Sr2RhPuO6 (P21/c)
functional: HSE06
calculated smallest direct gap: 1.89 eV